Computed values

Task: estimate the r2SCAN result for Ti$_{2}$NiB$_{2}$ (P4/mbm, #127).
Answer: formation energy relative to the convex hull 58 meV/atom, atomisation energy per atom 6.05 eV per atom, density of states at the Fermi energy 0.55 per eV per atom, bare Sommerfeld coefficient 6.55 mJ/(mol K²) and volumetric mass density 5.65 g/cm3

Task: estimate the r2SCAN result for ScNi$_{3}$Ge$_{2}$ (P6/mmm, #191).
Answer: formation energy relative to the convex hull 99 meV/atom, atomisation energy per atom 4.77 eV per atom, density of states at the Fermi energy 0.57 per eV per atom, bare Sommerfeld coefficient 8.04 mJ/(mol K²) and volumetric mass density 7.31 g/cm3

Task: estimate the r2SCAN result for ScCu$_{2}$P$_{2}$ (P$\bar{3}$m1, #164).
Answer: formation energy relative to the convex hull 0.0 meV/atom, atomisation energy per atom 4.49 eV per atom, density of states at the Fermi energy 0.40 per eV per atom, bare Sommerfeld coefficient 4.75 mJ/(mol K²) and volumetric mass density 5.05 g/cm3

Task: estimate the r2SCAN result for Pd$_{9}$PtAu$_{2}$ (P4/mmm, #123).
Answer: formation energy relative to the convex hull 6 meV/atom, atomisation energy per atom 4.16 eV per atom, density of states at the Fermi energy 1.26 per eV per atom, bare Sommerfeld coefficient 35.6 mJ/(mol K²), volumetric mass density 13.91 g/cm3 and ΔE$_{f}$ with SOC -0.049 eV per atom

Q: What does r2SCAN give for TaRu$_{4}$Ga$_{3}$ (I4/mmm, #139)?
A: The formation energy relative to the convex hull is 0.0 meV/atom, the atomisation energy per atom is 5.72 eV per atom, the density of states at the Fermi energy is 0.46 per eV per atom, the bare Sommerfeld coefficient is 8.72 mJ/(mol K²), the volumetric mass density is 11.79 g/cm3 and the ΔE$_{f}$ with SOC is -0.515 eV per atom.

Q: What does r2SCAN give for Rb2TlCuF6 (Fm-3m)?
A: The formation energy relative to the convex hull is 55 meV/atom, the atomisation energy per atom is 3.63 eV per atom, the density of states at the Fermi energy is 0.04 per eV per atom, the bare Sommerfeld coefficient is 1.0 mJ/(mol K²), the volumetric mass density is 5.50 g/cm3 and the ΔE$_{f}$ with SOC is -2.335 eV per atom.

Q: What does r2SCAN give for PtCu$_{2}$AuZn$_{4}$ (Pmm2, #25)?
A: The formation energy relative to the convex hull is 5 meV/atom, the atomisation energy per atom is 3.13 eV per atom, the density of states at the Fermi energy is 0.26 per eV per atom, the bare Sommerfeld coefficient is 4.88 mJ/(mol K²), the volumetric mass density is 11.79 g/cm3 and the ΔE$_{f}$ with SOC is -0.279 eV per atom.

Task: estimate the r2SCAN result for YRh$_{2}$Zn$_{10}$ (Fmmm, #69).
Answer: formation energy relative to the convex hull 96 meV/atom, atomisation energy per atom 2.58 eV per atom, density of states at the Fermi energy 0.43 per eV per atom, bare Sommerfeld coefficient 13.0 mJ/(mol K²) and volumetric mass density 7.86 g/cm3

Task: estimate the r2SCAN result for NiPd$_{2}$Cu$_{3}$ (P$\bar{1}$, #2).
Answer: formation energy relative to the convex hull 68 meV/atom, atomisation energy per atom 4.12 eV per atom, density of states at the Fermi energy 0.59 per eV per atom, bare Sommerfeld coefficient 8.34 mJ/(mol K²) and volumetric mass density 10.17 g/cm3

Q: What does r2SCAN give for Na4Y3MnS8 (R-3m)?
A: The formation energy relative to the convex hull is 48 meV/atom, the atomisation energy per atom is 4.57 eV per atom, the density of states at the Fermi energy is 0.16 per eV per atom, the bare Sommerfeld coefficient is 6.1 mJ/(mol K²) and the volumetric mass density is 3.20 g/cm3.

Q: What does r2SCAN give for Y$_{2}$CuSi$_{3}$ (Imm2, #44)?
A: The formation energy relative to the convex hull is 31 meV/atom, the atomisation energy per atom is 5.13 eV per atom, the density of states at the Fermi energy is 0.32 per eV per atom, the bare Sommerfeld coefficient is 4.56 mJ/(mol K²) and the volumetric mass density is 4.83 g/cm3.

Task: estimate the r2SCAN result for Ca8Pd3Ag2 (Cmmm).
Answer: formation energy relative to the convex hull 82 meV/atom, atomisation energy per atom 3.06 eV per atom, density of states at the Fermi energy 0.43 per eV per atom, bare Sommerfeld coefficient 13.3 mJ/(mol K²) and volumetric mass density 3.86 g/cm3

Task: estimate the r2SCAN result for Mg$_{3}$Rh$_{3}$In (R$\bar{3}$m, #166).
Answer: formation energy relative to the convex hull 8 meV/atom, atomisation energy per atom 3.93 eV per atom, density of states at the Fermi energy 0.29 per eV per atom, bare Sommerfeld coefficient 4.76 mJ/(mol K²) and volumetric mass density 6.87 g/cm3

Q: What does r2SCAN give for HfTi$_{2}$P (Cmcm, #63)?
A: The formation energy relative to the convex hull is 0.0 meV/atom, the atomisation energy per atom is 5.72 eV per atom, the density of states at the Fermi energy is 0.71 per eV per atom, the bare Sommerfeld coefficient is 6.72 mJ/(mol K²), the volumetric mass density is 7.66 g/cm3 and the ΔE$_{f}$ with SOC is -0.942 eV per atom.

Task: estimate the r2SCAN result for Ca$_{3}$Ag$_{3}$SbP$_{2}$ (P$\bar{6}$2m, #189).
Answer: formation energy relative to the convex hull 5 meV/atom, atomisation energy per atom 3.54 eV per atom, density of states at the Fermi energy 0.003 per eV per atom, bare Sommerfeld coefficient 0.063 mJ/(mol K²), volumetric mass density 5.39 g/cm3 and ΔE$_{f}$ with SOC -0.849 eV per atom

Task: estimate the r²SCAN+rVV10 result for BiSn$_{3}$Te$_{4}$ (R$\bar{3}$m, #166).
Answer: formation energy relative to the convex hull 69 meV/atom, atomisation energy per atom 3.07 eV per atom, density of states at the Fermi energy 0.53 per eV per atom, bare Sommerfeld coefficient 10.08 mJ/(mol K²), volumetric mass density 7.01 g/cm3 and ΔE$_{f}$ with SOC -0.203 eV per atom

Q: What does r2SCAN give for Y$_{3}$Pd$_{4}$P$_{4}$ (Immm, #71)?
A: The formation energy relative to the convex hull is 67 meV/atom, the atomisation energy per atom is 5.04 eV per atom, the density of states at the Fermi energy is 0.39 per eV per atom, the bare Sommerfeld coefficient is 10.1 mJ/(mol K²) and the volumetric mass density is 7.09 g/cm3.

Task: estimate the r2SCAN result for NbW (P4/nmm).
Answer: formation energy relative to the convex hull 10 meV/atom, atomisation energy per atom 7.25 eV per atom, density of states at the Fermi energy 0.56 per eV per atom, bare Sommerfeld coefficient 2.64 mJ/(mol K²), volumetric mass density 13.69 g/cm3 and ΔE$_{f}$ with SOC -0.037 eV per atom

Q: What does r²SCAN+rVV10 give for PtAuSe4 (C2/m)?
A: The formation energy relative to the convex hull is 47 meV/atom, the atomisation energy per atom is 3.66 eV per atom, the density of states at the Fermi energy is 0.32 per eV per atom, the bare Sommerfeld coefficient is 4.56 mJ/(mol K²), the volumetric mass density is 9.51 g/cm3 and the ΔE$_{f}$ with SOC is -0.203 eV per atom.

Q: What does r2SCAN give for ScPd$_{8}$Al$_{2}$ (Immm, #71)?
A: The formation energy relative to the convex hull is 53 meV/atom, the atomisation energy per atom is 4.73 eV per atom, the density of states at the Fermi energy is 0.31 per eV per atom, the bare Sommerfeld coefficient is 8.0 mJ/(mol K²) and the volumetric mass density is 9.36 g/cm3.

Q: What does r2SCAN give for ScFe$_{2}$Si$_{2}$ (I4/mmm, #139)?
A: The formation energy relative to the convex hull is 30 meV/atom, the atomisation energy per atom is 5.08 eV per atom, the density of states at the Fermi energy is 0.35 per eV per atom, the bare Sommerfeld coefficient is 4.10 mJ/(mol K²) and the volumetric mass density is 4.92 g/cm3.

Task: estimate the r2SCAN result for BaCaN$_{4}$ (C2, #5).
Answer: formation energy relative to the convex hull 48 meV/atom, atomisation energy per atom 4.50 eV per atom, density of states at the Fermi energy 0.31 per eV per atom, bare Sommerfeld coefficient 4.38 mJ/(mol K²) and volumetric mass density 4.13 g/cm3

Task: estimate the r2SCAN result for Cu$_{2}$AuZn (I$\bar{4}$m2, #119).
Answer: formation energy relative to the convex hull 0.0 meV/atom, atomisation energy per atom 3.30 eV per atom, density of states at the Fermi energy 0.28 per eV per atom, bare Sommerfeld coefficient 2.60 mJ/(mol K²), volumetric mass density 11.95 g/cm3 and ΔE$_{f}$ with SOC -0.137 eV per atom

Q: What does r2SCAN give for ZrAsSe (P4/nmm, #129)?
A: The formation energy relative to the convex hull is 89 meV/atom, the atomisation energy per atom is 4.89 eV per atom, the density of states at the Fermi energy is 0.36 per eV per atom, the bare Sommerfeld coefficient is 2.52 mJ/(mol K²) and the volumetric mass density is 6.83 g/cm3.

Task: estimate the r2SCAN result for NbMn$_{4}$Rh (F$\bar{4}$3m, #216).
Answer: formation energy relative to the convex hull 194 meV/atom, atomisation energy per atom 4.17 eV per atom, density of states at the Fermi energy 0.58 per eV per atom, bare Sommerfeld coefficient 8.22 mJ/(mol K²) and volumetric mass density 8.20 g/cm3

Q: What does r2SCAN give for Fe2Ni5Rh (Pbam)?
A: The formation energy relative to the convex hull is 0.0 meV/atom, the atomisation energy per atom is 4.89 eV per atom, the density of states at the Fermi energy is 0.43 per eV per atom, the bare Sommerfeld coefficient is 8.08 mJ/(mol K²) and the volumetric mass density is 9.28 g/cm3.

Q: What does r2SCAN give for Sc$_{2}$MgMn (P4/mmm, #123)?
A: The formation energy relative to the convex hull is 3 meV/atom, the atomisation energy per atom is 3.32 eV per atom, the density of states at the Fermi energy is 0.92 per eV per atom, the bare Sommerfeld coefficient is 8.64 mJ/(mol K²) and the volumetric mass density is 3.28 g/cm3.

Q: What does r2SCAN give for Mg$_{5}$NiAg (P4/mmm, #123)?
A: The formation energy relative to the convex hull is 84 meV/atom, the atomisation energy per atom is 2.34 eV per atom, the density of states at the Fermi energy is 0.42 per eV per atom, the bare Sommerfeld coefficient is 6.93 mJ/(mol K²) and the volumetric mass density is 3.55 g/cm3.

Q: What does r2SCAN give for MnCoRhSb (F-43m)?
A: The formation energy relative to the convex hull is 49 meV/atom, the atomisation energy per atom is 4.31 eV per atom, the density of states at the Fermi energy is 0.19 per eV per atom, the bare Sommerfeld coefficient is 1.80 mJ/(mol K²), the volumetric mass density is 9.58 g/cm3 and the ΔE$_{f}$ with SOC is -0.322 eV per atom.

Q: What does r2SCAN give for La2Co2AlC (Immm)?
A: The formation energy relative to the convex hull is 0.0 meV/atom, the atomisation energy per atom is 5.06 eV per atom, the density of states at the Fermi energy is 0.56 per eV per atom, the bare Sommerfeld coefficient is 7.92 mJ/(mol K²) and the volumetric mass density is 6.27 g/cm3.

Q: What does r²SCAN+rVV10 give for Rb$_{8}$Ru$_{3}$O$_{8}$ (C2/m, #12)?
A: The formation energy relative to the convex hull is 78 meV/atom, the atomisation energy per atom is 3.86 eV per atom, the density of states at the Fermi energy is 0.55 per eV per atom, the bare Sommerfeld coefficient is 24.5 mJ/(mol K²) and the volumetric mass density is 4.15 g/cm3.

Q: What does r2SCAN give for Mg$_{2}$PdAl (P6$_{3}$/mmc, #194)?
A: The formation energy relative to the convex hull is 3 meV/atom, the atomisation energy per atom is 3.29 eV per atom, the density of states at the Fermi energy is 0.28 per eV per atom, the bare Sommerfeld coefficient is 2.68 mJ/(mol K²) and the volumetric mass density is 4.20 g/cm3.